Computed values

Compound  Symmetry  Method  Surface energy per unit area [J m⁻²]
rhombohedral La2Pd17(21-31) surface  R-3m, No. 166  r2SCAN  1.51
tetragonal V3Mn2Ru(001) surface  P4/mmm, No. 123  r2SCAN  3.00